{"compound": "Cu3BrCl2", "space_group": "Cmc21", "method": "r2SCAN+rVV10", "conventional cell volume [Å³]": 477.6, "number of atoms in the cell": 24}
{"compound": "Cl1 Sb1 Sn1 Te2", "space_group": "R3m, #160", "method": "r2SCAN+rVV10", "unit-cell volume (hexagonal axes) [Å³]": 476.4, "number of formula units Z": 3, "volume per atom [Å³]": 31.76}